First-principles data

Compound & Symmetry & Method & Total moment μ$_{tot}$ [μB per formula unit] \\
\hline
CsNiCl3 & Pm-3m & GGA-PBE & 0.00 \\
Ca$_5$Pt$_2$ & R$\bar{3}$m, #166 & r²SCAN & 0.00 \\
VMoSe$_3$S & P3m1, #156 & DFT-LDA & 0.45 \\
Ni$_2$InO$_4$ & Fd$\bar{3}$m, #227 & r²SCAN & 3.00 \\